First-principles data

When TlNO3-II [P3_1, trigonal] is calculated with r²SCAN shifted to the HSE06 gap, the direct absorption onset at α = 1 μm⁻¹ is 4.73 eV, the calculated E_onset − Eg is 0.05 eV, the direct absorption onset at α = 10 μm⁻¹ is 4.83 eV, the linear absorption coefficient (direct transitions, 589 nm) is 0.00 per μm and the ideal PCE at 0.5 μm absorber thickness (direct transitions only) is 0.0 %.

When Na2CdTe2 [Ibam] is calculated with hybrid DFT (HSE06), the calculated lowest direct bandgap is 2.23 eV, the calculated band gap with SOC is 1.99 eV and the calculated lowest direct bandgap including spin-orbit interaction is 1.99 eV.

We ran DFT (r2SCAN) on Mn8Ge2B3 [Pmmn] and found that its compression modulus is 124 GPa.

We ran r²SCAN+U on monoclinic K2CoF4 [C2/m, monoclinic] (for T = 300 K) and found that its cutoff frequency for 50% of the phonon heat transport in 100 nm grains is 77 cm^-1 and its cutoff frequency for 90% of the phonon heat transport in 100 nm grains is 326 cm^-1.

We ran DFT (r2SCAN) on orthorhombic Hf3ZrAl2 [Fmm2, orthorhombic] and found that its cell volume per atom is 20.4 Å³/atom.

We ran MACE-MPA-0 (machine-learned potential) on trigonal TiTaNbMo6 [P312, trigonal] (+1.5% (0001) biaxial strain) and found that its energy relative to the unstrained structure is 7.008 meV/atom and its average in-plane normal stress (+ tensile, − compressive) is 4.604 GPa.

We ran DFT-PBEsol on hexagonal Fe11Co [P-6m2, hexagonal] and found that its unit-cell parameter a is 2.428 Å and its lattice parameter c is 23.08 Å.

We ran DFT (r2SCAN) on a (102) slab of tetragonal NdZnAsO [P4/nmm, tetragonal] (terminated by ZnO over As) and found that its surface energy γ is 0.73 J/m2.

We ran hybrid DFT (HSE06) on tetragonal TiVO4 [I4_1md, tetragonal] and found that its electronic dielectric constant is 6.84, its refraction index is 2.61, its optical anisotropy Δn is 0.034, its electronic zero-frequency reflectivity R(0) is 0.200 and its optical polarizability is 9.59 Å³ per formula unit.

We ran LAK on orthorhombic Hf2ZrGa3Al6 [Fmmm, orthorhombic] (at p = 6 GPa) and found that its DOS near EF (about ±0.4 eV) is 0.270 states/eV per atom.

When the KNbO3–PbTi0.25Zr0.75O3 heterointerface, (001) orientation, at the in-plane lattice constant of KNbO3 is calculated with a dielectric-dependent hybrid+SOC (remark: this method failed a lab check: barrier for electrons), the conduction band lineup (PbTi0.25Zr0.75O3 measured from KNbO3) is 0.997 eV.

We ran HISS on a (11-20) slab of trigonal SrCu2Se2 [P-3m1, trigonal] (d_slab = 6.2 Å) (remark: doubtful: it includes the strain energy of another functional's geometry) and found that its surface energy γ is 0.46 J/m2.

When GdScH2Br4 [P-6m2] is calculated with r²SCAN+rVV10, the average spin moment per Gd atom including induced moments is 7 μ_B.

When S substituting for O (site 1 of 3) in Ca2AlTaO6 [P21/c] (1 in 24) is calculated with DFT (r2SCAN) (remark: doubtful: the cell isn't fully relaxed), the substitutional energy is 4.95 eV.

We ran r²SCAN+rVV10 on monoclinic TlCrSnS4 [Pm, monoclinic] and found that its magnitude of the Cr spin magnetic moment with spin-orbit coupling is 2.75 μ_B.

We ran r²SCAN+U on La2CoIrO6 [P21/c] and found that its size of the Co NMR quadrupolar coupling CQ is 100 MHz and its highest Co NQR frequency is 21.4 MHz.

When Gd3RuO7 [Cmc21] is calculated with DFT (r2SCAN), the one-dimensional r.m.s. amplitude of vibration of gadolinium atoms at 0 K is 0.032 Å, the one-dimensional r.m.s. amplitude of vibration of ruthenium atoms at 0 K is 0.030 Å and the one-dimensional r.m.s. amplitude of vibration of oxygen atoms at 0 K is 0.058 Å.

We ran DFT (r2SCAN) on tetragonal UFe2Ge2 [I4/mmm, tetragonal] and found that its worst-axis ρ0λ is 18.1 ×10⁻¹⁶ Ω m² and its spin polarization of the current is 51 %.

When tetragonal LaAu6Al [P4/mmm, tetragonal] is calculated with DFT (r2SCAN) (remark: metallic, and in good metals electrons carry most of the heat), the bulk-to-shear modulus ratio is 6.85, the longitudinal sound velocity is 3.12 km/s, the S-wave velocity VS is 1.09 km/s, the average sound speed v_avg is 1.24 km/s, the Debye temperature θD is 135 K and the lower limit of lattice thermal conductivity is 0.39 W m⁻¹ K⁻¹.

We ran r²SCAN+U on triclinic Mg3Fe3(PO4)4 [P1, triclinic] and found that its mean atoms-in-molecules (AIM) charge on Mg is 1.78 e, its mean atoms-in-molecules (AIM) charge on Fe is 1.50 e, its mean atoms-in-molecules (AIM) charge on P is 3.89 e and its mean atoms-in-molecules (AIM) charge on O is -1.59 e.

When rhombohedral Ba6Y2W3O18 [R-3m, rhombohedral] is calculated with hybrid DFT (HSE06), the electronic dielectric constant is 4.13, the refraction index is 2.03, the optical anisotropy Δn is 0.048, the electronic zero-frequency reflectivity R(0) is 0.116 and the optical polarizability is 52.4 Å³ per formula unit.

When La2Rh4Ge3Si [P-4m2] is calculated with DFT (r2SCAN), the Re εr at 633 nm wavelength is -1.7 and the Im(ε) at 633 nm is 13.

We ran DFT (r2SCAN) on monoclinic K2P2O5F2 [C2/c, monoclinic] and found that its elastic constant C44 is 9.3 GPa, its elastic constant C55 is 11.3 GPa, its elastic constant C66 is 6.9 GPa, its elastic constant C15 is -11.9 GPa, its elastic constant C25 is -4.0 GPa and its elastic constant C35 is -4.8 GPa.

When orthorhombic SrLaCuN2 [Cmcm, orthorhombic] is calculated with DFT (r2SCAN), the calculated lowest direct bandgap is 0.67 eV.

When Fr3RbF4 [Cmmm] is calculated with DFT (r2SCAN), the dNN(Rb–F) is 2.91 Å and the dNN(Fr–F) is 3.02 Å.

When chalcopyrite BeSiAs2 is calculated with Boltzmann equation in the hybrid HSE06, the off-diagonal share of the lattice thermal conductivity at 300 K in an HSE06 BTE calculation is 0.37 %, the max-to-min anisotropy ratio of the phonon thermal conductivity at 300 K from HSE06 BTE calculations is 1.02, the smallest eigenvalue of κ_lat (HSE06, phonon BTE, T = 300 K) is 137.01 W m⁻¹ K⁻¹, the average phonon broadening relative to mode frequency at 300 K from the BTE with the HSE06 hybrid functional is 0.19 %, the average lattice thermal conductivity at 300 K from the Boltzmann transport equation (HSE06) is 137.99 W m⁻¹ K⁻¹ and the κl,avg (HSE06, T = 300 K, grain size 20 nm) is 9.24 W m⁻¹ K⁻¹.

We ran DFT (r2SCAN) on hexagonal Mg3Ir [P6_3cm, hexagonal] and found that its D(EF) is 0.34 per eV per atom.

We ran DFT (r2SCAN) on Pd2Al3 [I4/mmm] and found that its mean atoms-in-molecules (AIM) charge on Pd is -2.12 e and its mean atoms-in-molecules (AIM) charge on Al is 1.41 e.

We ran DFT (r2SCAN) on orthorhombic Sr2Au2ZnSi5 [Amm2, orthorhombic] (ε_[100] = -0.5%, uniaxial) and found that its lowest optical phonon frequency at Γ (imaginary shown as negative) is 69.50 cm^-1.

We ran r²SCAN+rVV10 on a (100) slab of orthorhombic Th3IrH4O4 [Amm2, orthorhombic] and found that its surface energy γ is 0.99 J/m2.

When Ga5AlPBi5 [P3m1] is calculated with hybrid DFT (HSE06) (remark: doubtful: it includes the strain energy of another functional's geometry), the formation energy per atom is -0.03 eV atom⁻¹.

We ran DFT (r2SCAN) on rhombohedral K3(B12H12)I [R-3m, rhombohedral] and found that its compression modulus is 16 GPa.